monoclinic Ca₂Fe₃Al₉ (C2/c, no. 15) / DFT-r2SCAN / cell volume V (56 atoms) 939.1 Å³
tetragonal LaPtAuGa₂ (P4/nmm, no. 129) / DFT-r2SCAN / cell volume V (Z = 2) 201.8 Å³
hexagonal PtPdGe (P6̄2m, no. 189) / PET-OMat-S (machine-learned potential) / cell volume V (Z = 3) 141.9 Å³
MnVCo6Ga4 (C2/m) / DFT-PBEsol / cell volume V 274.1 Å³ / number of atoms in the cell 24
Heusler MnCo₂Sb / SevenNet-l3i5 (machine-learned potential) / cell volume V (Z = 4) 218.6 Å³
CaInO2I (C2/m) / DFT-PBEsol / cell volume V 404.3 Å³ / number of formula units Z 4 / volume per atom 20.21 Å³
cubic PuSb₄O₁₂ (Im3̄, no. 204) / r²SCAN+U / cell volume V (34 atoms) 440.3 Å³
rhombohedral Cd₂SSe (R3m, no. 160) / vdW-DF2 / cell volume V (hexagonal axes) 352.9 Å³ / number of atoms in the cell 12
rhombohedral KHoTe₂ (R3̄m, no. 166) / r²SCAN+rVV10 / cell volume V (hexagonal axes, 12 atoms) 416.8 Å³ / volume per atom 34.73 Å³
NdAlO3 (R-3c) / revPBE+D3 / cell volume V (hexagonal axes) 319.5 Å³ / number of formula units Z 6
Ca2RhAgGa (Imm2) / DFT-r2SCAN / cell volume V (10 atoms) 220.3 Å³
BaPtGe (P213) / DFT-PBEsol / cell volume V 305.1 Å³ / number of atoms in the cell 12
monoclinic NaCrO₂ (C2/m, no. 12) / SevenNet-0 (machine-learned potential) / cell volume V (8 atoms) 86.22 Å³ / volume per atom 10.78 Å³
monoclinic In₃ICl₂ (P2₁/m, no. 11) / r²SCAN+rVV10 / cell volume V 366.7 Å³ / number of atoms in the cell 12
tetragonal KLi₂BN₂ (I4/mmm, no. 139) / PET-MAD-S 1.6 (machine-learned potential) / cell volume V 139.7 Å³ / number of formula units Z 2
monoclinic GeSiN₂O (Cc, no. 9) / PET-OMat-S (machine-learned potential) / cell volume V 263.1 Å³ / number of formula units Z 4
tetragonal CoRuCu₂Al₈ (I4/mmm, no. 139) / PET-OMat-S (machine-learned potential) / cell volume V 388.0 Å³ / number of atoms in the cell 24 / volume per atom 16.17 Å³
cubic ScCu₄Ga (F4̄3m, no. 216) / TM / cell volume V (Z = 4) 321.6 Å³
hexagonal Sc₂NiGa₃ (P6₃/mmc, no. 194) / DFT-r2SCAN / cell volume V 192.6 Å³ / number of formula units Z 2
cubic CuZr (Pm3̄m, no. 221) / MACE-MPA-0 (machine-learned potential) / cell volume V (Z = 1) 35.01 Å³ / volume per atom 17.50 Å³
monoclinic SnGeSe₄ (P2/m, no. 10) / PBE+D3(BJ) / cell volume V 142.7 Å³ / number of atoms in the cell 6
rhombohedral ZrHfC₂ (R3m, no. 160) / TM / cell volume V (hexagonal axes) 382.9 Å³ / number of formula units Z 6
Al2Cu (Pmmm) / BEEF-vdW (remark: doubtful: it relaxed to a cell whose proportions differ from the given one's by over 8%) / cell volume V 88.42 Å³ / number of formula units Z 2
tetragonal SnGeO₄ (I4₁md, no. 109) / DFT-r2SCAN / cell volume V 257.0 Å³ / number of formula units Z 4 / volume per atom 10.71 Å³